formula, space group, system, theory, Seebeck coefficient at 300 K (doping 1e+18 per cm³) [μV/K], Seebeck coefficient at 300 K (doping 1e+19 per cm³) [μV/K], Seebeck coefficient at 300 K (doping 1e+20 per cm³) [μV/K]
Pt1 S5 Ta1, Cmcm, conduction-band electrons, HSE06 with spin–orbit coupling, 1, 1, 0